Simulation summary

Compound, Theory, Result
Ag2F (10-10)/AlGaN2 (100) [wurtzite (11-20)] interface, r2SCAN+rVV10, minimum distance across the interface d_min 1.72 Å; dipole-induced potential shift at the interface -0.14 eV
Nb3Si2 (110)/Te2O5 (001) interface, r2SCAN+rVV10, minimum distance across the interface d_min 1.63 Å; dipole-induced potential shift at the interface -1.36 eV
trigonal SiO2 (10-10)/Bi2MoO6 (120) interface, r2SCAN+rVV10, minimum distance across the interface d_min 1.63 Å
SiC (100) [F-43m]/AgYTe2 (001) interface, r2SCAN+rVV10, minimum distance across the interface d_min 2.15 Å
NiSb (10-11)/AlGaAs2 (001) [zincblende (100)] interface, r2SCAN+rVV10, minimum distance across the interface d_min 2.31 Å; dipole-induced potential shift at the interface 0.15 eV
Ti5Si3 (10-10)/PbS (110) interface, r2SCAN+rVV10, minimum distance across the interface d_min 2.35 Å
Sb2Te (0001)/CuPN2 (100) interface, r2SCAN+rVV10, minimum distance across the interface d_min 2.14 Å; dipole-induced potential shift at the interface -0.71 eV
ZnTe (110)/Cu2O (110) interface, r2SCAN+rVV10, minimum distance across the interface d_min 1.99 Å